Simulation summary

Sr3CrAs3 in Cmce by r²SCAN+rVV10 => principal EFG component V_zz at the Cr site 0.20 ×10²¹ V/m², electric field gradient asymmetry η at the chromium nucleus 0.60, absolute value of eQV_zz/h at the chromium nucleus 0.741 MHz, Cr NQR frequency ν_NQR (highest line) 0.392 MHz
rhombohedral CeZr2N4 in R-3m by r2SCAN meta-GGA => principal EFG component V_zz at the Ce site 17.3 ×10²¹ V/m², electric field gradient asymmetry η at the cerium nucleus 0.00, principal EFG component V_zz at the Zr site 7.70 ×10²¹ V/m², electric field gradient asymmetry η at the zirconium nucleus 0.00, absolute value of eQV_zz/h at the zirconium nucleus 32.8 MHz, Zr NQR frequency ν_NQR (highest line) 9.83 MHz
rhombohedral MgWO3(TeO3) in R3 by r²SCAN+rVV10 => principal EFG component V_zz at the Mg site 0.27 ×10²¹ V/m², electric field gradient asymmetry η at the magnesium nucleus 0.00, absolute value of eQV_zz/h at the magnesium nucleus 1.29 MHz, Mg NQR frequency ν_NQR (highest line) 0.387 MHz, principal EFG component V_zz at the W site 28.4 ×10²¹ V/m², electric field gradient asymmetry η at the tungsten nucleus 0.00
hexagonal Mg3CoPd2In3 in P-62m by r2SCAN meta-GGA => principal EFG component V_zz at the Mg site -0.57 ×10²¹ V/m², electric field gradient asymmetry η at the magnesium nucleus 0.65, absolute value of eQV_zz/h at the magnesium nucleus 2.73 MHz, Mg NQR frequency ν_NQR (highest line) 0.766 MHz, principal EFG component V_zz at the Co site 7.40 ×10²¹ V/m², electric field gradient asymmetry η at the cobalt nucleus 0.12